Calculations on La3FeSn [P4mm, tetragonal] with r2SCAN meta-GGA yield a unit cell volume (5 atoms) of 144.0 Å³ and a volume per atom of 28.80 Å³.

Calculations on LaHf2Ni [P4/mmm, tetragonal] with PET-OMat-S (machine-learned potential) yield a volume of the unit cell (4 atoms) of 86.03 Å³.

Calculations on Ba5BiI5 [C2/m, monoclinic] with r2SCAN+rVV10 yield a unit cell volume (22 atoms) of 1010 Å³ and a volume per atom of 45.90 Å³.

With r2SCAN meta-GGA, we obtain for Ga5PSb4 [P4/mmm, tetragonal] a cell volume of 217.2 Å³ and a number of formula units Z of 1.